Simulation summary

C18H12N2O4 (C2/c) / r2SCAN+rVV10 / cell volume (144 atoms): 1440 Å³ / volume per atom: 10.00 Å³
tetragonal SnZrPb<sub>2</sub>O<sub>6</sub> (P4mm, #99) / MACE-MPA-0 (machine-learned potential) / cell volume V (Z = 1): 147.1 Å³
trigonal Ge<sub>5</sub>Si (P-3m1, #164) / PET-MAD-S 1.6 (machine-learned potential) / cell volume V (12 atoms): 268.9 Å³
wurtzite magnesium telluride / DFT (PBEsol) / conventional cell volume (4 atoms): 133.5 Å³
In4Sb3As (P-43m) / CHGNet 0.3.0 (machine-learned potential) / cell volume V: 277.0 Å³ / number of formula units Z: 1
hexagonal PbCdY (P6<sub>3</sub>mc, #186) / r2SCAN meta-GGA / volume of the conventional unit cell (Z = 2): 156.7 Å³
tetragonal TlAgNaPO<sub>4</sub> (I-4, #82) / r2SCAN meta-GGA / volume of the conventional unit cell: 233.7 Å³ / number of formula units Z: 2 / volume per atom: 14.61 Å³
orthorhombic Cu<sub>3</sub>YPb<sub>2</sub>Sr<sub>2</sub>O<sub>8</sub> (Pmna, #53) / r2SCAN+U / cell volume: 460.5 Å³ / number of formula units Z: 2
Zr3NbO8 (Pmmm) / DFT (PBEsol) / cell volume: 127.9 Å³ / number of formula units Z: 1 / volume per atom: 10.66 Å³
Ba2MnTeO6 (Fm-3m) / r2SCAN+U / unit cell volume: 558.0 Å³ / number of atoms in the cell: 40
hexagonal ZrSiC<sub>2</sub> (P6<sub>3</sub>mc, #186) / PET-MAD-S 1.6 (machine-learned potential) / volume of the conventional unit cell (Z = 2): 107.3 Å³ / volume per atom: 13.41 Å³
Hf2Pt2GaSb (I-42d) / r2SCAN meta-GGA / cell volume: 489.7 Å³ / number of atoms in the cell: 24 / volume per atom: 20.40 Å³
orthorhombic Al<sub>3</sub>NP<sub>2</sub> (Imm2, #44) / PBEsol+D3(BJ) / unit cell volume: 195.2 Å³ / number of formula units Z: 2 / volume per atom: 16.27 Å³
In2PAs (P21/m) / PET-OMAD-S (machine-learned potential) / unit-cell volume: 216.3 Å³ / number of formula units Z: 2
FePd2Pt3 (Cmmm) / r2SCAN meta-GGA / volume of the conventional unit cell (24 atoms): 354.0 Å³
MoFe2ScN (P4/mmm) / DFT (PBEsol) (remark: not the ground state) / unit cell volume: 61.21 Å³ / number of atoms in the cell: 5 / volume per atom: 12.24 Å³
Nb3GeC (Cmcm) / DFT (PBEsol) / volume of the conventional unit cell: 288.9 Å³ / number of atoms in the cell: 20
Sn4Ge3C (P-43m) / r2SCAN meta-GGA / unit-cell volume (8 atoms): 201.4 Å³
CsYCoCl6 (C2) / r2SCAN+U+rVV10 / unit cell volume (18 atoms): 582.8 Å³
trigonal Al<sub>3</sub>In<sub>3</sub>Sb<sub>4</sub>As<sub>2</sub> (P3m1, #156) / r2SCAN meta-GGA / cell volume V: 359.9 Å³ / number of formula units Z: 1
orthorhombic Sn<sub>4</sub>AuFr<sub>3</sub> (Pmmn, #59) / r2SCAN meta-GGA / cell volume (Z = 2): 730.9 Å³
trigonal Ga<sub>2</sub>InPSb<sub>2</sub> (P3m1, #156) / DFT (PBEsol) / volume of the conventional unit cell: 165.3 Å³ / number of atoms in the cell: 6 / volume per atom: 27.54 Å³
trigonal Sn<sub>4</sub>PtS<sub>8</sub>Se<sub>2</sub> (P3m1, #156) / r2SCAN+rVV10 / unit-cell volume (15 atoms): 342.2 Å³
cubic AlMo<sub>6</sub>Si (Pm-3, #200) / DFT (PBE) / unit cell volume (8 atoms): 120.1 Å³